Calculated properties

Task: estimate the r2SCAN meta-GGA result for orthorhombic V3AlC in Pnma (remark: elastically unstable).
Answer: elastic constant C11 241 GPa, elastic constant C12 154 GPa, elastic constant C13 82.2 GPa, elastic constant C22 299 GPa, elastic constant C23 129 GPa and elastic constant C33 314 GPa

Task: estimate the r2SCAN+U result for rhombohedral Sr3Mn2O6 in R-3c.
Answer: elastic constant C11 217 GPa, elastic constant C12 79.2 GPa, elastic constant C13 56.9 GPa, elastic constant C33 273 GPa, elastic constant C44 61.0 GPa and elastic constant C14 1.1 GPa

Q: What does r2SCAN meta-GGA give for orthorhombic Y3Cu2Al9 in Immm?
A: The elastic constant C11 is 175 GPa, the elastic constant C12 is 55.8 GPa, the elastic constant C13 is 45.7 GPa, the elastic constant C22 is 158 GPa, the elastic constant C23 is 49.8 GPa and the elastic constant C33 is 167 GPa.

Q: What does r2SCAN meta-GGA give for orthorhombic YAuZn3 in Cmcm?
A: The elastic constant C11 is 134 GPa, the elastic constant C12 is 88.8 GPa, the elastic constant C13 is 56.2 GPa, the elastic constant C22 is 123 GPa, the elastic constant C23 is 86.8 GPa and the elastic constant C33 is 132 GPa.

Task: estimate the r2SCAN+U result for monoclinic Sr3Mn2VO9 in P2/c.
Answer: elastic constant C46 33.2 GPa

Task: estimate the r2SCAN meta-GGA result for monoclinic In2GeS4 in C2/m.
Answer: elastic constant C46 -7.7 GPa

Q: What does r2SCAN meta-GGA give for monoclinic Pd5Bi2Sb2 in C2/m?
A: The elastic constant C44 is 24.2 GPa, the elastic constant C55 is 20.0 GPa, the elastic constant C66 is 21.5 GPa, the elastic constant C15 is -1.2 GPa, the elastic constant C25 is -9.8 GPa and the elastic constant C35 is 3.9 GPa.

Q: What does r2SCAN meta-GGA give for orthorhombic La12AlSi5 in Immm?
A: The elastic constant C44 is 26.6 GPa, the elastic constant C55 is 22.6 GPa and the elastic constant C66 is 20.5 GPa.

Task: estimate the r2SCAN meta-GGA result for orthorhombic Ba2Ru4Ge3As in Amm2.
Answer: elastic constant C11 194 GPa, elastic constant C12 41.4 GPa, elastic constant C13 39.9 GPa, elastic constant C22 191 GPa, elastic constant C23 39.1 GPa and elastic constant C33 68.6 GPa

Task: estimate the r2SCAN+U result for YFeCrO5 in P21/c.
Answer: elastic constant C11 361 GPa, elastic constant C12 124 GPa, elastic constant C13 124 GPa, elastic constant C22 211 GPa, elastic constant C23 128 GPa and elastic constant C33 342 GPa

Q: What does r2SCAN meta-GGA give for orthorhombic Zn2SnO4 in Cmmm?
A: The elastic constant C44 is 79.1 GPa, the elastic constant C55 is 22.7 GPa and the elastic constant C66 is 53.1 GPa.

Q: What does r2SCAN+U+rVV10 give for MoC4O4F6 in P-1?
A: The elastic constant C24 is 0.7 GPa, the elastic constant C25 is 2.4 GPa, the elastic constant C26 is -0.7 GPa, the elastic constant C34 is 3.6 GPa, the elastic constant C35 is 5.6 GPa and the elastic constant C36 is -3.1 GPa.

Task: estimate the r2SCAN+rVV10 result for tetragonal Ba2IrZnN in P4/mmm.
Answer: elastic constant C11 104 GPa, elastic constant C12 19.0 GPa, elastic constant C13 30.2 GPa, elastic constant C33 309 GPa, elastic constant C44 23.7 GPa and elastic constant C66 11.0 GPa

Q: What does r2SCAN meta-GGA give for tetragonal Mg in I4/mmm (remark: elastically unstable)?
A: The elastic constant C11 is 37.0 GPa, the elastic constant C12 is 41.3 GPa, the elastic constant C13 is 37.4 GPa, the elastic constant C33 is 46.6 GPa, the elastic constant C44 is 36.1 GPa and the elastic constant C66 is 36.5 GPa.

Task: estimate the r2SCAN+U result for ZnFeSnO4 in P4122.
Answer: elastic constant C11 246 GPa, elastic constant C12 101 GPa, elastic constant C13 143 GPa, elastic constant C33 170 GPa, elastic constant C44 73.1 GPa and elastic constant C66 35.3 GPa

Task: estimate the r2SCAN meta-GGA result for TiNb2Te4 in C2/m.
Answer: elastic constant C46 7.2 GPa

Task: estimate the r2SCAN+U result for Y2BiFeO7 in Imma.
Answer: elastic constant C44 71.0 GPa, elastic constant C55 95.9 GPa and elastic constant C66 100 GPa

Task: estimate the r2SCAN meta-GGA result for orthorhombic CaAu4Si2 in Cmmm.
Answer: elastic constant C11 159 GPa, elastic constant C12 103 GPa, elastic constant C13 48.3 GPa, elastic constant C22 154 GPa, elastic constant C23 102 GPa and elastic constant C33 146 GPa

Task: estimate the r2SCAN+U result for CaSnVF6 in P-31c.
Answer: elastic constant C11 106 GPa, elastic constant C12 65.0 GPa, elastic constant C13 55.5 GPa, elastic constant C33 53.2 GPa, elastic constant C44 29.0 GPa and elastic constant C15 4.5 GPa

Q: What does r2SCAN meta-GGA give for monoclinic Sr8In2Ge in C2/m?
A: The elastic constant C46 is 1.9 GPa.

Q: What does r2SCAN meta-GGA give for monoclinic FePt5 in C2/m?
A: The elastic constant C44 is 63.0 GPa, the elastic constant C55 is 97.0 GPa, the elastic constant C66 is 100 GPa, the elastic constant C15 is -12.2 GPa, the elastic constant C25 is 12.9 GPa and the elastic constant C35 is 5.3 GPa.

Task: estimate the r2SCAN meta-GGA result for monoclinic Y6InSe3S2 in C2/m.
Answer: elastic constant C46 -13.2 GPa

Q: What does r2SCAN+rVV10 give for monoclinic ordered AgTe1.5S0.5 in Cc?
A: The elastic constant C44 is 21.3 GPa, the elastic constant C55 is 14.0 GPa, the elastic constant C66 is 15.9 GPa, the elastic constant C15 is -0.6 GPa, the elastic constant C25 is -13.8 GPa and the elastic constant C35 is -10.7 GPa.

Q: What does r2SCAN meta-GGA give for hexagonal Ti4C2BiS in P-6m2?
A: The elastic constant C11 is 272 GPa, the elastic constant C12 is 118 GPa, the elastic constant C13 is 73.0 GPa, the elastic constant C33 is 250 GPa and the elastic constant C44 is 81.1 GPa.